## Ti6In2N in I4/mmm
r2SCAN results
unit cell volume: 290.5 Å³
number of formula units Z: 2

## TiVW in Imma
PET-OMat-S (machine-learned potential) results
cell volume V: 193.3 Å³
number of formula units Z: 4
volume per atom: 16.11 Å³